Calculated properties

crystal  space group  functional  average interband ε2 from 800 to 2500 nm  spectrally averaged (700–1350 nm) volume-normalised absorption of a small nanosphere in water [μm² per μm³]  spectrally averaged (400–700 nm) volume-normalised absorption of a small nanosphere in water [μm² per μm³]
MgAl5  Cmcm, No. 63  r²SCAN  112.3  0.7  2.3